First-principles data

Task: estimate the r2SCAN+rVV10 result for C14H8Mn2MoN12 in P-1.
Answer: elastic tensor component C24 3.8 GPa, elastic tensor component C25 1.0 GPa, elastic tensor component C26 1.7 GPa, elastic tensor component C34 -4.9 GPa, elastic tensor component C35 -7.0 GPa and elastic tensor component C36 3.9 GPa